Simulation summary

We ran hybrid DFT (HSE06) on Al1 In3 Zn2 Zr2 (space group Fmmm) and found that its cell volume V (32 atoms) is 617.2 Å³ and its volume per atom is 19.29 Å³.
We ran GFN1-xTB (tight binding) on Ti (space group P6/mmm) and found that its cell volume V (3 atoms) is 54.55 Å³.
When AsF5 (space group P63/mmc) is calculated with optB88-vdW, the cell volume V (Z = 2) is 156.3 Å³.
We ran DFT (r2SCAN) on B2 Be1 C1 Sr1 (space group Pnma) and found that its cell volume V is 218.0 Å³ and its number of atoms in the cell is 20.
When B2 Tc1 V1 (space group Pmc21) is calculated with DFT (r2SCAN), the cell volume V is 75.12 Å³, the number of atoms in the cell is 8 and the volume per atom is 9.390 Å³.
When Cu5 Ni1 Sn2 (space group I4/mmm) is calculated with PET-OMat-S (machine-learned potential), the cell volume V is 226.8 Å³ and the number of formula units Z is 2.
We ran r²SCAN+D3(BJ) on ZrMo2O8 (zirconium(IV) molybdate) (space group C2/m) and found that its cell volume V is 322.5 Å³ and its number of formula units Z is 2.
We ran DFT (r2SCAN) on Ni3 Ti5 (space group P63/mcm) and found that its cell volume V (Z = 2) is 229.9 Å³ and its volume per atom is 14.37 Å³.
We ran DFT (r2SCAN) on ScTe (space group P63/mmc) and found that its cell volume V (8 atoms) is 204.0 Å³.
We ran DFT (r2SCAN) on Ag1 Al3 Ni1 (space group P3m1) and found that its cell volume V (5 atoms) is 77.01 Å³.
We ran DFT (PBE) on C1 Nb1 Si1 Sn1 (space group Pmm2) and found that its cell volume V (Z = 1) is 69.46 Å³.
We ran r²SCAN+rVV10 on Bi3O3SF (space group I4mm) and found that its cell volume V (Z = 2) is 271.7 Å³.
We ran MACE-MPA-0 (machine-learned potential) on U2Ru2Sn (space group P4/mbm) and found that its cell volume V is 200.0 Å³ and its number of atoms in the cell is 10.
When Ga2 N1 P1 (space group P-6m2) is calculated with PBE+D3(BJ), the cell volume V is 78.52 Å³, the number of atoms in the cell is 4 and the volume per atom is 19.63 Å³.
We ran DFT (r2SCAN) on Zr3FeN (space group Cmcm) and found that its cell volume V (Z = 4) is 321.0 Å³.
When Ge2 Ir1 Pd1 (space group P21) is calculated with DFT (PBE), the cell volume V is 124.9 Å³, the number of atoms in the cell is 8 and the volume per atom is 15.62 Å³.